Simulation summary

compound; symmetry; method; volume of the conventional unit cell [Å³]; number of atoms in the cell
tetragonal AlZn2CuSe4; I-42m, No. 121; DFT-HSE06; 360.8; 16